DFT results

r2SCAN with HSE06 band edges predicts that an O vacancy defect in Ag2ZrSe2O6F2 (space group Cmce, no. 64) (16g site at (0.18, 0.07, 0.49)) (remark: further charges may be stable) has a ZPL energy for electron capture by the +1 charge state of 2.08 eV, a reorganisation energy λ for electron capture by a centre of charge +1 of 0.89 eV, an average phonon energy ⟨ħω⟩ for electron trapping at a defect of charge +1 of 51 meV, a classical barrier for nonradiative electron capture in the +1 charge state of 0.40 eV, a luminescence band maximum for radiative capture of an electron by the defect with charge +1 of 1.19 eV and a full width at half maximum of the emission band at 300 K for electron capture at charge +1 of 0.58 eV. r2SCAN with HSE06 band edges predicts that a substitutional K impurity at the Ba site in NbTmBa2O6 (space group Fm-3m, no. 225) has a ZPL energy for electron capture by the 0 charge state of 3.88 eV, a reorganisation energy λ for electron capture by a centre of charge 0 of 1.26 eV, an average phonon energy ⟨ħω⟩ for electron trapping at a defect of charge 0 of 52 meV, a lower bound on the Huang–Rhys factor S for electron capture in charge state 0 of 24.4, a classical barrier for nonradiative electron capture in the 0 charge state of 1.36 eV and a luminescence band maximum for radiative capture of an electron by the defect with charge 0 of 2.61 eV. r2SCAN+rVV10 with HSE06 band edges predicts that Se on Si's site in SiSe2 (space group P21/c) (site 4e at 0.34 0.15 0.72) has a ZPL for capture of a valence-band hole (initial charge state -1) of 1.99 eV, a dFC (hole capture, initial charge state -1) of 0.70 eV, an average phonon energy for hole capture in charge state -1 of 19 meV, a lower bound on the electron–phonon coupling strength (Huang–Rhys S) for hole capture at defect charge -1 of 36.3, a classical barrier for nonradiative hole capture in charge state -1 of 0.60 eV and a PL peak position for radiative hole capture by the -1 charge state of 1.29 eV. r2SCAN with HSE06 band edges gives Te vacancy in Cu2CdSiTeSe3 (space group Cm) a ZPL energy for electron capture by the +2 charge state of 0.85 eV, a reorganisation energy λ for electron capture by a centre of charge +2 of 0.58 eV, an average phonon energy ⟨ħω⟩ for electron trapping at a defect of charge +2 of 10 meV, a lower bound on the Huang–Rhys factor S for electron capture in charge state +2 of 60.5 and a classical barrier for nonradiative electron capture in the +2 charge state of 0.03 eV. r2SCAN+rVV10 with HSE06 band edges predicts that interstitial As in ordered GaSb0.75As0.25 (space group I-42m, no. 121) has a ZPL energy for electron capture by the 0 charge state of 0.50 eV, a reorganisation energy λ for electron capture by a centre of charge 0 of 0.29 eV, an average phonon energy ⟨ħω⟩ for electron trapping at a defect of charge 0 of 14 meV, a lower bound on the Huang–Rhys factor S for electron capture in charge state 0 of 20.1 and a classical barrier for nonradiative electron capture in the 0 charge state of 0.04 eV. r2SCAN with HSE06 band edges predicts that interstitial O in calcium metagermanate perovskite (space group Pnma, no. 62) (remark: further charges may be stable) has a ZPL energy for electron capture by the +1 charge state of 2.88 eV, a reorganisation energy λ for electron capture by a centre of charge +1 of 1.04 eV, a luminescence band maximum for radiative capture of an electron by the defect with charge +1 of 1.85 eV and a full width at half maximum of the emission band at 300 K for electron capture at charge +1 of 0.66 eV. r2SCAN with HSE06 band edges gives a substitutional O impurity at the P site in Be2Si2AsP3 (space group C2, no. 5) (at (0, 0.23, 0.5) on the 2b Wyckoff position) a ZPL for capture of a valence-band hole (initial charge state 0) of 1.12 eV, a dFC (hole capture, initial charge state 0) of 0.67 eV, an average phonon energy for hole capture in charge state 0 of 26 meV, a lower bound on the electron–phonon coupling strength (Huang–Rhys S) for hole capture at defect charge 0 of 26.2 and a classical barrier for nonradiative hole capture in charge state 0 of 0.07 eV. r2SCAN+rVV10 with HSE06 band edges gives a substitutional Ce impurity at the vanadium site in vanadium pentoxide (V2O5) (space group Pnma, no. 62) (4c (0.07, 0.25, 0.11)) a ZPL for capture of a valence-band hole (initial charge state -1) of 1.84 eV, a dFC (hole capture, initial charge state -1) of 0.87 eV, an average phonon energy for hole capture in charge state -1 of 45 meV, a classical barrier for nonradiative hole capture in charge state -1 of 0.27 eV, a PL peak position for radiative hole capture by the -1 charge state of 0.98 eV and an emission linewidth at 300 K for hole capture by the -1 charge state of 0.56 eV. r2SCAN with HSE06 band edges predicts that a N vacancy defect in aluminum nitride (AlN) has a ZPL for capture of a valence-band hole (initial charge state 0) of 4.27 eV, a dFC (hole capture, initial charge state 0) of 0.94 eV, an average phonon energy for hole capture in charge state 0 of 67 meV, a lower bound on the electron–phonon coupling strength (Huang–Rhys S) for hole capture at defect charge 0 of 14.2, a classical barrier for nonradiative hole capture in charge state 0 of 2.92 eV and a PL peak position for radiative hole capture by the 0 charge state of 3.32 eV. r2SCAN+rVV10 with HSE06 band edges predicts that a substitutional Fe impurity at the Bi site in bismuth thiophosphate (BiPS4) (space group Ibca, no. 73) (Wyckoff position 8e at (0, 0.25, 0.11)) (remark: further charges may be stable) has a ZPL for capture of a valence-band hole (initial charge state -1) of 1.35 eV, a dFC (hole capture, initial charge state -1) of 0.41 eV, an average phonon energy for hole capture in charge state -1 of 35 meV, a lower bound on the electron–phonon coupling strength (Huang–Rhys S) for hole capture at defect charge -1 of 11.8, a classical barrier for nonradiative hole capture in charge state -1 of 0.54 eV and a PL peak position for radiative hole capture by the -1 charge state of 0.94 eV. r2SCAN+rVV10 with HSE06 band edges predicts that interstitial Ti in TiBa2S4 (space group Pnma, no. 62) (remark: From another starting structure this defect rearranged the whole cell, so a lower form exists, its energies are upper limits, and its levels may be wrong) has a ZPL energy for electron capture by the +3 charge state of 1.74 eV, a reorganisation energy λ for electron capture by a centre of charge +3 of 0.43 eV, an average phonon energy ⟨ħω⟩ for electron trapping at a defect of charge +3 of 33 meV, a lower bound on the Huang–Rhys factor S for electron capture in charge state +3 of 12.9, a classical barrier for nonradiative electron capture in the +3 charge state of 1.01 eV and a luminescence band maximum for radiative capture of an electron by the defect with charge +3 of 1.32 eV. r2SCAN with HSE06 band edges predicts that a Dy vacancy defect in dysprosium niobate (DyNbO4) (space group I41/a, no. 88) (remark: further charges may be stable) has a ZPL energy for electron capture by the -2 charge state of 4.15 eV, a reorganisation energy λ for electron capture by a centre of charge -2 of 1.76 eV, an average phonon energy ⟨ħω⟩ for electron trapping at a defect of charge -2 of 43 meV, a lower bound on the Huang–Rhys factor S for electron capture in charge state -2 of 40.7, a classical barrier for nonradiative electron capture in the -2 charge state of 0.81 eV and a luminescence band maximum for radiative capture of an electron by the defect with charge -2 of 2.39 eV. r2SCAN+rVV10 with HSE06 band edges predicts that a substitutional F impurity at the Te site in chalcopyrite silver aluminum telluride has a ZPL for capture of a valence-band hole (initial charge state 0) of 1.45 eV, a dFC (hole capture, initial charge state 0) of 0.69 eV, an average phonon energy for hole capture in charge state 0 of 23 meV, a lower bound on the electron–phonon coupling strength (Huang–Rhys S) for hole capture at defect charge 0 of 29.7, a classical barrier for nonradiative hole capture in charge state 0 of 0.21 eV and a PL peak position for radiative hole capture by the 0 charge state of 0.76 eV. r2SCAN with HSE06 band edges predicts that a substitutional N impurity at the O site in Nb2Ba4TeO12 (space group R3m, no. 160) (at (0.17, 0.83, 0.33) on the 9b Wyckoff position) has a ZPL energy for electron capture by the 0 charge state of 2.85 eV, a reorganisation energy λ for electron capture by a centre of charge 0 of 1.27 eV, an average phonon energy ⟨ħω⟩ for electron trapping at a defect of charge 0 of 54 meV, a lower bound on the Huang–Rhys factor S for electron capture in charge state 0 of 23.6, a classical barrier for nonradiative electron capture in the 0 charge state of 0.50 eV and a luminescence band maximum for radiative capture of an electron by the defect with charge 0 of 1.58 eV. r2SCAN with HSE06 band edges predicts that N on Se's site in Y2Hf2O5Se2 (space group I4/mmm) (remark: further charges may be stable) has a ZPL energy for electron capture by the 0 charge state of 2.36 eV, a reorganisation energy λ for electron capture by a centre of charge 0 of 0.79 eV, an average phonon energy ⟨ħω⟩ for electron trapping at a defect of charge 0 of 44 meV, a lower bound on the Huang–Rhys factor S for electron capture in charge state 0 of 18.1, a classical barrier for nonradiative electron capture in the 0 charge state of 0.77 eV and a luminescence band maximum for radiative capture of an electron by the defect with charge 0 of 1.57 eV. r2SCAN with HSE06 band edges gives a P vacancy defect in FeSi4P4 (space group P1, no. 1) (Wyckoff site 1a, x = 0.76, y = 0.64, z = 0.56) (remark: further charges may be stable) a ZPL for capture of a valence-band hole (initial charge state 0) of 1.29 eV, a dFC (hole capture, initial charge state 0) of 0.21 eV, an average phonon energy for hole capture in charge state 0 of 34 meV, a lower bound on the electron–phonon coupling strength (Huang–Rhys S) for hole capture at defect charge 0 of 6.1, a classical barrier for nonradiative hole capture in charge state 0 of 1.42 eV and a PL peak position for radiative hole capture by the 0 charge state of 1.08 eV.